{"compound": "Ga2PAs", "space_group": "Cm", "method": "GFN1-xTB (tight binding)", "cell volume V [Å³]": 370.7, "number of formula units Z": 4}
{"compound": "HfAu intermetallic", "space_group": "Pm-3m", "method": "PBEsol", "unit cell volume [Å³]": 38.07, "number of formula units Z": 1}
{"compound": "Cs2BiOF5", "space_group": "I4mm", "method": "vdW-DF-cx", "conventional cell volume (18 atoms) [Å³]": 399.5}
{"compound": "Ti6AlSn intermetallic", "space_group": "P-3m1", "method": "PBEsol", "cell volume (Z = 2) [Å³]": 268.6}
{"compound": "ZrGe5As8", "space_group": "I-4", "method": "PBEsol", "volume of the conventional unit cell [Å³]": 611.8, "number of formula units Z": 2}
{"compound": "TaW5CN5", "space_group": "P3m1", "method": "PBEsol", "unit cell volume (12 atoms) [Å³]": 126.3}
{"compound": "Ba2AuSn", "space_group": "P4/mmm", "method": "r²SCAN", "unit cell volume (4 atoms) [Å³]": 138.9, "volume per atom [Å³]": 34.73}
{"compound": "WV4Al intermetallic", "space_group": "F-43m", "method": "r²SCAN+SOC", "unit cell volume (Z = 4) [Å³]": 335.7}
{"compound": "Sr5CaZn4Ga2", "space_group": "P3m1", "method": "MACE-MPA-0 (machine-learned potential)", "unit cell volume [Å³]": 352.5, "number of formula units Z": 1, "volume per atom [Å³]": 29.38}
{"compound": "Tl3Cu2Cl4F2", "space_group": "I4/mmm", "method": "r²SCAN", "cell volume V (Z = 2) [Å³]": 519.9}
{"compound": "barium cadmium antimonide BaCd2Sb2", "space_group": "Fmmm", "method": "optB88-vdW", "volume of the unit cell [Å³]": 627.6, "number of atoms in the cell": 20}
{"compound": "SiAsS", "space_group": "P-1", "method": "r²SCAN", "conventional cell volume [Å³]": 148.4, "number of atoms in the cell": 6}
{"compound": "CaMgLa2 intermetallic", "space_group": "Pmm2", "method": "PBEsol", "unit cell volume [Å³]": 128.9, "number of atoms in the cell": 4}
{"compound": "TiGa2", "space_group": "I4/mmm", "method": "r²SCAN+SOC", "unit cell volume (Z = 2) [Å³]": 95.84, "volume per atom [Å³]": 15.97}
{"compound": "barium lanthanum oxide BaLaO2", "space_group": "Fd-3m", "method": "r²SCAN", "unit cell volume [Å³]": 1208, "number of formula units Z": 16}
{"compound": "calcium tin telluride Ca4SnTe5", "space_group": "I4/mmm", "method": "MACE-MPA-0 (machine-learned potential)", "unit cell volume (20 atoms) [Å³]": 658.9}
{"compound": "FeSb2", "space_group": "Pnnm", "method": "PBEsol", "cell volume V (6 atoms) [Å³]": 115.7, "volume per atom [Å³]": 19.29}
{"compound": "AuAg3 intermetallic", "space_group": "R-3m", "method": "PBEsol", "cell volume V (hexagonal axes, Z = 3) [Å³]": 200.7}
{"compound": "barium beryllium nitride Ba2BeN2", "space_group": "I4/mmm", "method": "r²SCAN", "unit cell volume [Å³]": 204.5, "number of atoms in the cell": 10}
{"compound": "HfSTe", "space_group": "P3m1", "method": "PBE+D3(BJ)", "unit cell volume [Å³]": 75.44, "number of atoms in the cell": 3}
{"compound": "zirconium vanadium nickel silicide ZrVNiSi3", "space_group": "Amm2", "method": "MS-B86bl", "unit cell volume (12 atoms) [Å³]": 174.3}
{"compound": "UCuP2", "space_group": "I4/mmm", "method": "PBE", "unit-cell volume (Z = 4) [Å³]": 264.2, "volume per atom [Å³]": 16.51}
{"compound": "zinc blende SiGe", "method": "PBEsol", "cell volume V (8 atoms) [Å³]": 170.1}
{"compound": "Pt2HgCd", "space_group": "P4/mmm", "method": "r²SCAN", "unit cell volume [Å³]": 69.12, "number of formula units Z": 1}